formula & space group & system & functional & remark & result \\
\hline
BaPdRuO6 & P312 & - & r²SCAN & - & reflectivity for light of wavelength 450 nm 25 %; reflectivity for light of wavelength 550 nm 24 %; reflectivity for light of wavelength 633 nm 32 %; reflectivity for light of wavelength 650 nm 32 % \\
triclinic C$_{21}$H$_{15}$ClO$_{2}$S & P$\bar{1}$ & - & r²SCAN+rVV10 shifted to the HSE06 gap & - & E$_{onset}$ (direct absorption, α = 1/μm) 3.35 eV; theoretical excess of the optical onset over the energy gap 0.11 eV; E$_{onset}$ (direct absorption, α = 10/μm) 3.46 eV; 589 nm absorption coefficient due to k-conserving transitions 0.00 per μm; limiting efficiency of a 0.5-micrometre-thick solar cell based on the direct absorption spectrum 2.0 % \\
monoclinic NbON (niobium oxynitride) & C2/m & - & r²SCAN & - & E above hull 58 meV per atom; crystal binding energy relative to isolated atoms 6.62 eV per atom; density ρ 5.03 g cm⁻³ \\
UTeF & P-6m2 & - & r²SCAN & - & average volume per atom 23.4 Å³/atom \\
BiN3S4Cl4 & P-1 & - & r²SCAN+rVV10 & - & effective electron mass at 3° to the a direction 3.9 m₀; electron effective mass along a direction 11° from [011] 34 m₀ \\
rhombohedral Ba$_{2}$MgPd & R3m & - & optB88-vdW & - & density of electronic states g(E) within roughly 0.2 eV on either side of the Fermi level 0.725 states/eV per atom; ⟨v$_{F}$⟩ 3.193 10⁵ m/s; direction-averaged ω$_{p}$ 2.367 eV; basal-plane Drude plasma energy ħω_p 2.285 eV; Drude ħω_p (c-axis component) 2.523 eV; product of resistivity and electron mean free path, averaged over directions 43.88 10⁻¹⁶ Ω m² \\
monoclinic Pd$_{2}$AuBi$_{2}$ & C2/m & - & r²SCAN & - & L* value 83; CIELAB a* 0.00; CIELAB b* 1; metric chroma C*$_{ab}$ 1 \\
LaMg4Pd & Pmma & - & r²SCAN & - & L* value 85; CIELAB a* 0.00; CIELAB b* 2; metric chroma C*$_{ab}$ 2 \\
orthorhombic YInS$_{3}$ & Ama2 & - & r²SCAN+rVV10 & - & E above hull 71 meV per atom; crystal binding energy relative to isolated atoms 4.78 eV per atom; density ρ 3.67 g cm⁻³ \\
rhombohedral KAlSbH & R3m & (0001)-plane biaxial strain: -2% & r²SCAN & - & lowest optical phonon frequency at Γ (imaginary shown as negative) 89.70 1/cm; orientationally averaged electronic relative permittivity ε$_{r}$,∞ 6.021; direction-averaged n(0) 2.454; birefringence (n$_{e}$ − n$_{o}$) -0.589 \\
trigonal Ti$_{2}$TaSe$_{6}$ & P$\bar{3}$1m & - & r²SCAN+rVV10 & - & C$_{abs}$/V of a small sphere in water (400–700 nm) 17 μm²/μm³; C$_{abs}$/V of a small sphere in water (700–1350 nm) 6.0 μm²/μm³ \\
rhombohedral Sm$_{2}$Fe$_{17}$N$_{3}$ (samarium iron nitride) & R$\bar{3}$m & - & r²SCAN & - & worst-axis resistivity scaling figure of merit ρ$_{0}$ × λ 35.1 ×10⁻¹⁶ Ω m²; transport spin polarisation 33 % \\
Sr2CeS4 & Pbam & - & a photodiode's simulation (drift-diffusion, with HSE06's gap and AMSET on r²SCAN's bands) & - & bandwidth-efficiency product (BEP) 0.00 GHz; QE at 580 nm 0.00 % \\
L11 PdAg & - & - & r²SCAN+rVV10 & - & modulus of elasticity in shear 52 GPa; Young's modulus 140 GPa \\
tetragonal TaIr$_{5}$Al$_{4}$ & P4/mmm & - & r²SCAN & - & compression modulus 263 GPa \\
monoclinic Pb$_{2}$Nb$_{2}$O$_{3}$(SeO$_{3}$)$_{4}$ & C2/c & - & revPBE & - & enthalpy of formation -1.34 eV per atom \\
KLiVCl6 & C2 & - & r²SCAN+U+rVV10 & - & electric field gradient (EFG) V$_{zz}$ at potassium nuclei -1.02 ×10²¹ V/m²; η$_{Q}$(K) 0.03; abs(C$_{Q}$) for K 1.49 MHz; highest-frequency K NQR line 0.744 MHz; electric field gradient (EFG) V$_{zz}$ at lithium nuclei 0.015 ×10²¹ V/m²; η$_{Q}$(Li) 0.54 \\
Ni2Pd5Au5 & C2/m & - & r²SCAN & - & magnetic moment per atom 0.21 μ_B/atom \\
cubic perovskite lanthanum aluminate & - & negative charge carriers (e⁻) & HSE06 + spin-orbit coupling & - & Seebeck coefficient (1e+18 cm⁻³ doping, 900 K) -598 uV/K; Seebeck coefficient (1e+19 cm⁻³ doping, 900 K) -401 uV/K; Seebeck coefficient (1e+20 cm⁻³ doping, 900 K) -211 uV/K; Seebeck coefficient (1e+21 cm⁻³ doping, 900 K) -69 uV/K \\
LiBS2 & I-42d & - & MACE-MPA-0 (machine-learned potential) & - & compression modulus 80 GPa \\
hexagonal LaScO$_{3}$ (lanthanum scandate) & P$\bar{6}$m2 & cell parameters taken from LaYO$_{3}$ & GGA-PBEsol & without LO-TO splitting & top zone-centre optical mode 558 1/cm \\
orthorhombic Ta$_{3}$GeC & Cmcm & - & r²SCAN & - & interband imaginary permittivity ε″ at 0.5 eV 44; interband imaginary permittivity ε″ at 0.75 eV 37; interband imaginary permittivity ε″ at 1 eV 43; interband imaginary permittivity ε″ at 1.25 eV 39; interband imaginary permittivity ε″ at 1.5 eV 32; interband imaginary permittivity ε″ at 2 eV 21 \\
orthorhombic ScTeS & Cmcm & - & r²SCAN+rVV10 & metallic, and in good metals electrons carry most of the heat & κ$_{e}$ at 300 K (Wiedemann–Franz, r2SCAN) 20 W/mK; Pugh ratio (K/G) 2.05; speed of sound (longitudinal) 4.38 km/s; v$_{t}$ 2.38 km/s; Debye-averaged speed of sound 2.66 km/s; T$_{Debye}$ 271 K; minimum lattice thermal conductivity κ$_{min}$ 0.60 W/mK \\
trigonal MoSeS (molybdenum sulfide selenide) & P$\bar{3}$m1 & - & r²SCAN+rVV10 shifted to the HSE06 gap & - & ordinary refractive index at 589 nm 5.12; refractive index along the c axis at 589 nm 3.31 \\